First-principles data

GGA-PBEsol predicts that Zn2Ag2Sr3As4 (P-3m1) has a cell volume of 256.9 Å³, a number of atoms in the cell of 11 and a volume per atom of 23.35 Å³.
r²SCAN predicts that Cu2WBa2P4 (P42/nnm) has a unit-cell volume of 401.4 Å³ and a number of atoms in the cell of 18.